Simulation summary

Within r2SCAN, Cs3Rb3H3BrCl2 [Cm, #8] is found to have a volume of the conventional unit cell of 858.0 Å³ and a number of atoms in the cell of 24.